{"compound": "Ga5Co4Fe", "space_group": "P4/mmm", "method": "PBEsol+DMFT at 600 K with a fixed double counting", "magnetic ions' share of the states at the poorer edge of the gap by DMFT, taken as 0 if there is no gap or a wide band sets it [%]": 0.00}
{"compound": "Nb5Ti2HfSe12", "space_group": "P321", "system": "j: 0.1, double counting: fixed, bands: r2scan, kelvin: 600", "method": "r2SCAN+DMFT at 600 K with J = 0.1 eV and a fixed double counting", "magnetic ions' share of the states at the poorer edge of the gap by DMFT, taken as 0 if there is no gap or a wide band sets it [%]": 0.00}